Calculations on C12H12Cl4N2Pd in No. 2 with HSE06+D3(BJ) yield a CBM effective mass of 1.03 m_0.
Calculations on BeAg2SnS4 in No. 121 with DFT-PBEsol (remark: doubtful: the gap is so narrow that the bands may be inverted) yield a CBM effective mass of 0.10 m_0.
With r²SCAN+rVV10, we obtain for C4H10N12O8 in No. 15 a CBM effective mass of 8.80 m_0.
With DFT-PBEsol, we obtain for Al3Sb2As in No. 8 a CBM effective mass of 0.10 m_0.
Calculations on ScTaCo2Sb2 in No. 31 with DFT-r2SCAN yield a CBM effective mass of 1.50 m_0.
With HSE06+SOC, we obtain for Ag2SnSe3 in No. 44 a CBM effective mass of 0.07 m_0.
With r²SCAN+rVV10, we obtain for NaHS4 in No. 2 a CBM effective mass of 4.00 m_0.
With r²SCAN+rVV10, we obtain for Rb2CrVS4 in No. 15 a CBM effective mass of 11.00 m_0.
With DFT-r2SCAN, we obtain for cesium hexafluoroplatinate(IV) in No. 225 a CBM effective mass of 3.80 m_0.
Calculations on YCoFeO5 in No. 14 with r²SCAN+U yield a CBM effective mass of 16.00 m_0.
With DFT-r2SCAN, we obtain for La10MgTi7O30 in P3 a CBM effective mass of 3.50 m_0.
Calculations on PtF4 in I41md (-0.75% uniaxial strain along [110]) with DFT-r2SCAN (remark: doubtful: the cells may differ in a second way, such as a distortion that only some of them made, so their differences needn't come from the stated change) yield a CBM effective mass of 4.92 m_0.
Calculations on ZrTiS4Br3Cl in No. 1 with r²SCAN+D3(BJ) yield a CBM effective mass of 3.33 m_0.
Calculations on Cs4PbO4 in No. 14 with r²SCAN+rVV10 yield a CBM effective mass of 0.55 m_0.
Calculations on RbKTl2O2 in No. 8 with DFT-r2SCAN yield a CBM effective mass of 0.44 m_0.
With r²SCAN+rVV10, we obtain for Nb2Te9 in No. 2 a CBM effective mass of 1.00 m_0.
With DFT-r2SCAN, we obtain for InGa2Al3As6 in No. 156 a CBM effective mass of 0.16 m_0.
Calculations on La3Ga5HfO14 in No. 150 with DFT-r2SCAN yield a CBM effective mass of 0.45 m_0.
With DFT-r2SCAN, we obtain for CaCu(SeO3)2 in C2/c a CBM effective mass of 38.00 m_0.
Calculations on CaCuP2O7 in No. 2 with DFT-r2SCAN yield a CBM effective mass of 20.00 m_0.
Calculations on Cu3SbS3 in No. 14 with DFT-r2SCAN yield a CBM effective mass of 0.99 m_0.
Calculations on molybdenum disulphide in No. 187 with r²SCAN+rVV10 yield a CBM effective mass of 0.73 m_0. Experiment gives MoS2 (P63/mmc) an electron mass of 0.85 m_e (approximate, electron-doped surface layer, density of order 1e13 cm-2, ARPES).
With DFT-r2SCAN, we obtain for Hg2ZnS3 in Cmc21 a CBM effective mass of 0.09 m_0.
Calculations on C10H8N2S2 in No. 14 with MGGAC (remark: doubtful) yield a CBM effective mass of 1.92 m_0.